DFT results

According to DFT (PBEsol), MgBeCd4Se2Te4 (space group C2) has a conventional cell volume (24 atoms) of 706.7 Å³.
According to r²SCAN+rVV10, La2CuAuSe4 (space group P2/c) has a cell volume V (Z = 2) of 386.7 Å³.
According to DFT-LDA, ScSn3Ge4 (space group No. 221) has a cell volume V of 180.5 Å³ and a number of formula units Z of 1.
At the PET-OMAD-S (machine-learned potential) level, Sr2Ca2Mg2P2BiSb (space group No. 8) shows a conventional cell volume (20 atoms) of 560.7 Å³.
According to r2SCAN meta-GGA, ThIn (space group No. 189) has a unit cell volume (Z = 6) of 398.0 Å³.
According to DFT (PBEsol), BAl6P6Sb (space group No. 160) has a conventional cell volume (hexagonal axes) of 850.5 Å³, a number of formula units Z of 3 and a volume per atom of 20.25 Å³.
According to r2SCAN meta-GGA, TiZnNi6 (space group Cmmm) has a cell volume (Z = 2) of 179.7 Å³.
At the r²SCAN+D3(BJ) level, VSnS2Te2 (space group P3m1) shows a unit cell volume of 148.3 Å³ and a number of atoms in the cell of 6.
According to PET-OMat-S (machine-learned potential), InAl6 (space group C2/m) has a conventional cell volume (Z = 2) of 255.4 Å³.
At the WC level, cubic SrTiO3 (space group Pm-3m) shows a cell volume V (5 atoms) of 59.31 Å³ and a volume per atom of 11.86 Å³.
At the r2SCAN meta-GGA level, NpPS (space group No. 8) shows a volume of the conventional unit cell (12 atoms) of 247.1 Å³.
At the r2SCAN meta-GGA level, Sc2C (space group No. 164) shows a cell volume V of 54.15 Å³ and a number of atoms in the cell of 3.
According to r²SCANh, RbClO3 (space group No. 160) has a cell volume (hexagonal axes, Z = 3) of 258.8 Å³.
At the DFT-LDA level, LaTlS2 (space group R-3m) shows a cell volume V (hexagonal axes) of 324.7 Å³ and a number of atoms in the cell of 12.
At the PET-OMat-S (machine-learned potential) level, Sb4Ga3BN8 (space group No. 6) shows a cell volume V (16 atoms) of 254.1 Å³ and a volume per atom of 15.88 Å³.
According to r2SCAN meta-GGA, Zr2RhSi (space group Amm2) has a unit cell volume of 146.5 Å³, a number of atoms in the cell of 8 and a volume per atom of 18.31 Å³.
At the TM level, Sc2PdAu (space group No. 225) shows a conventional cell volume of 295.3 Å³ and a number of formula units Z of 4.
At the r2SCAN meta-GGA level, Ni8TiGeSi6 (space group No. 146) shows a volume of the unit cell (hexagonal axes, Z = 3) of 559.9 Å³ and a volume per atom of 11.66 Å³.
At the r²SCAN+U level, Y3TiO6 (space group No. 2) shows a unit cell volume (Z = 4) of 555.6 Å³ and a volume per atom of 13.89 Å³.
At the r²SCAN+D3(BJ) level, GaS (space group No. 160) shows a cell volume (hexagonal axes, Z = 6) of 256.9 Å³.
At the r2SCAN meta-GGA level, RbSr2AsI2 (space group No. 166) shows a unit cell volume (hexagonal axes, Z = 3) of 718.7 Å³.
According to SevenNet-0+D3(BJ) (machine-learned potential), SnO2 (space group No. 155) has a unit cell volume (hexagonal axes, 27 atoms) of 706.8 Å³ and a volume per atom of 26.18 Å³.
According to r2SCAN meta-GGA, CuNbAl2 (space group P4/mmm) has a unit cell volume of 59.05 Å³ and a number of formula units Z of 1.
According to r²SCAN+rVV10, C5H18Cl3N5O3RuS (space group No. 4) has a conventional cell volume (72 atoms) of 734.4 Å³.
According to r2SCAN meta-GGA, Zr9Ti3C11 (space group No. 8) has a unit cell volume (46 atoms) of 597.1 Å³.
At the DFT (PBEsol) level, Pt6NiPdSi8 (space group No. 6) shows a unit cell volume of 232.7 Å³ and a number of formula units Z of 1.
At the DFT (PBEsol) level, HfSi2O6 (space group Cm) shows a unit-cell volume of 175.5 Å³ and a number of atoms in the cell of 18.
At the r2SCAN meta-GGA level, Ba2ZnPoO6 (space group No. 225) shows a unit cell volume of 572.4 Å³, a number of formula units Z of 4 and a volume per atom of 14.31 Å³.
At the DFT (PBE) level, Sc2Mo3Zn (space group No. 194) shows a cell volume V (12 atoms) of 214.4 Å³.
At the DFT (PBEsol) level, Li5Cd4 (space group No. 164) shows a volume of the unit cell of 160.6 Å³ and a number of formula units Z of 1.
According to GFN1-xTB (tight binding), W6CdSnSe6 (space group No. 174) has a unit-cell volume (Z = 1) of 265.7 Å³ and a volume per atom of 18.98 Å³.
At the DFT (PBEsol) level, Fe2Pt3Ni2 (space group No. 8) shows a volume of the conventional unit cell of 180.5 Å³, a number of atoms in the cell of 14 and a volume per atom of 12.89 Å³.